HSE06 with spin–orbit coupling run on mercury dibromide [P-3m1], electrons in the conduction band finished: Seebeck coefficient S at room temperature and doping concentration 1e+18 cm⁻³ = -321 μV/K, Seebeck coefficient S at room temperature and doping concentration 1e+19 cm⁻³ = -142 μV/K, Seebeck coefficient S at room temperature and doping concentration 1e+20 cm⁻³ = -38 μV/K
HSE06 with spin–orbit coupling run on CaGa4O7 [C2/c], electrons in the conduction band finished: Seebeck coefficient S at room temperature and doping concentration 1e+18 cm⁻³ = -368 μV/K, Seebeck coefficient S at room temperature and doping concentration 1e+19 cm⁻³ = -181 μV/K, Seebeck coefficient S at room temperature and doping concentration 1e+20 cm⁻³ = -53 μV/K
HSE06 with spin–orbit coupling run on epsilon-silver vanadium oxide [C2/m], electrons in the conduction band finished: Seebeck coefficient S at room temperature and doping concentration 1e+18 cm⁻³ = -633 μV/K, Seebeck coefficient S at room temperature and doping concentration 1e+19 cm⁻³ = -435 μV/K, Seebeck coefficient S at room temperature and doping concentration 1e+20 cm⁻³ = -238 μV/K, Seebeck coefficient S at room temperature and doping concentration 1e+21 cm⁻³ = -61 μV/K
r²SCAN with spin–orbit coupling run on α-stannous sulfide, holes (remark: The undoped crystal's own electrons and holes change the coefficient by 10 μV/K or more up to 10¹⁸ per cm³ at 900 K, and the second set's often at heavier doping and lower temperature too. Those values hang on the gap, and on giving electrons and holes the same relaxation time. r2SCAN usually makes a gap too narrow. HSE06 gives these bands a gap of 1.17 eV) finished: Seebeck coefficient S at room temperature and doping concentration 1e+18 cm⁻³ = 506 μV/K, Seebeck coefficient S at room temperature and doping concentration 1e+19 cm⁻³ = 311 μV/K, Seebeck coefficient S at room temperature and doping concentration 1e+20 cm⁻³ = 137 μV/K, Seebeck coefficient S at room temperature and doping concentration 1e+21 cm⁻³ = 34 μV/K
HSE06 with spin–orbit coupling run on PbPtF6 [R-3m], holes finished: Seebeck coefficient S at room temperature and doping concentration 1e+18 cm⁻³ = 730 μV/K, Seebeck coefficient S at room temperature and doping concentration 1e+19 cm⁻³ = 532 μV/K, Seebeck coefficient S at room temperature and doping concentration 1e+20 cm⁻³ = 333 μV/K, Seebeck coefficient S at room temperature and doping concentration 1e+21 cm⁻³ = 135 μV/K
r²SCAN with spin–orbit coupling run on Sr4Sn4O11 [Pm], electrons (remark: The undoped crystal's own electrons and holes change the coefficient by 10 μV/K or more up to 10¹⁹ per cm³ at 600 K and up to 10¹⁹ at 900 K, and the second set's often at heavier doping and lower temperature too. Those values hang on the gap, and on giving electrons and holes the same relaxation time. r2SCAN usually makes a gap too narrow. HSE06 gives these bands a gap of 0.64 eV) finished: Seebeck coefficient S at room temperature and doping concentration 1e+18 cm⁻³ = -369 μV/K, Seebeck coefficient S at room temperature and doping concentration 1e+19 cm⁻³ = -183 μV/K, Seebeck coefficient S at room temperature and doping concentration 1e+20 cm⁻³ = -54 μV/K
r²SCAN with spin–orbit coupling run on Mg3WO6 [R-3], electrons in the conduction band (remark: The electrons are so heavy that they may hop rather than move in bands, which the calculation assumes) finished: Seebeck coefficient S at room temperature and doping concentration 1e+18 cm⁻³ = -761 μV/K, Seebeck coefficient S at room temperature and doping concentration 1e+19 cm⁻³ = -563 μV/K, Seebeck coefficient S at room temperature and doping concentration 1e+20 cm⁻³ = -366 μV/K, Seebeck coefficient S at room temperature and doping concentration 1e+21 cm⁻³ = -178 μV/K
r²SCAN with spin–orbit coupling run on lithium trititanate [P21/m], electrons in the conduction band finished: Seebeck coefficient S at room temperature and doping concentration 1e+18 cm⁻³ = -665 μV/K, Seebeck coefficient S at room temperature and doping concentration 1e+19 cm⁻³ = -467 μV/K, Seebeck coefficient S at room temperature and doping concentration 1e+20 cm⁻³ = -269 μV/K, Seebeck coefficient S at room temperature and doping concentration 1e+21 cm⁻³ = -90 μV/K
DFT-HSE06 run on Sm4O4Se3 [Amm2], electrons in the conduction band finished: Seebeck coefficient S at room temperature and doping concentration 1e+18 cm⁻³ = -456 μV/K, Seebeck coefficient S at room temperature and doping concentration 1e+19 cm⁻³ = -265 μV/K, Seebeck coefficient S at room temperature and doping concentration 1e+20 cm⁻³ = -118 μV/K, Seebeck coefficient S at room temperature and doping concentration 1e+21 cm⁻³ = -31 μV/K
HSE06 with spin–orbit coupling run on Cs3VO(CO3)(O2)2 [Cm], holes (remark: The holes are so heavy that they may hop rather than move in bands, which the calculation assumes) finished: Seebeck coefficient S at room temperature and doping concentration 1e+18 cm⁻³ = 778 μV/K, Seebeck coefficient S at room temperature and doping concentration 1e+19 cm⁻³ = 579 μV/K, Seebeck coefficient S at room temperature and doping concentration 1e+20 cm⁻³ = 380 μV/K, Seebeck coefficient S at room temperature and doping concentration 1e+21 cm⁻³ = 175 μV/K
r²SCAN with spin–orbit coupling run on CdC7H2O6·3H2O [P1], holes finished: Seebeck coefficient S at room temperature and doping concentration 1e+18 cm⁻³ = 689 μV/K, Seebeck coefficient S at room temperature and doping concentration 1e+19 cm⁻³ = 492 μV/K, Seebeck coefficient S at room temperature and doping concentration 1e+20 cm⁻³ = 297 μV/K, Seebeck coefficient S at room temperature and doping concentration 1e+21 cm⁻³ = 126 μV/K
HSE06 with spin–orbit coupling run on γ-Bi2MoO6, electrons in the conduction band finished: Seebeck coefficient S at room temperature and doping concentration 1e+18 cm⁻³ = -573 μV/K, Seebeck coefficient S at room temperature and doping concentration 1e+19 cm⁻³ = -377 μV/K, Seebeck coefficient S at room temperature and doping concentration 1e+20 cm⁻³ = -197 μV/K, Seebeck coefficient S at room temperature and doping concentration 1e+21 cm⁻³ = -64 μV/K
HSE06 with spin–orbit coupling run on KCuO2 [Cmcm], electrons finished: Seebeck coefficient S at room temperature and doping concentration 1e+18 cm⁻³ = -645 μV/K, Seebeck coefficient S at room temperature and doping concentration 1e+19 cm⁻³ = -447 μV/K, Seebeck coefficient S at room temperature and doping concentration 1e+20 cm⁻³ = -255 μV/K, Seebeck coefficient S at room temperature and doping concentration 1e+21 cm⁻³ = -107 μV/K
r²SCAN with spin–orbit coupling run on delta-gallium monoselenide [P63mc], holes finished: Seebeck coefficient S at room temperature and doping concentration 1e+18 cm⁻³ = 457 μV/K, Seebeck coefficient S at room temperature and doping concentration 1e+21 cm⁻³ = 20 μV/K
r²SCAN with spin–orbit coupling run on gallium sesquiselenide [I41md], holes finished: Seebeck coefficient S at room temperature and doping concentration 1e+18 cm⁻³ = 456 μV/K, Seebeck coefficient S at room temperature and doping concentration 1e+19 cm⁻³ = 267 μV/K, Seebeck coefficient S at room temperature and doping concentration 1e+20 cm⁻³ = 130 μV/K, Seebeck coefficient S at room temperature and doping concentration 1e+21 cm⁻³ = 56 μV/K
DFT-HSE06 run on PrCuSn [P63/mmc], electrons in the conduction band finished: Seebeck coefficient S at room temperature and doping concentration 1e+18 cm⁻³ = -7 μV/K, Seebeck coefficient S at room temperature and doping concentration 1e+19 cm⁻³ = -7 μV/K, Seebeck coefficient S at room temperature and doping concentration 1e+20 cm⁻³ = -7 μV/K, Seebeck coefficient S at room temperature and doping concentration 1e+21 cm⁻³ = -10 μV/K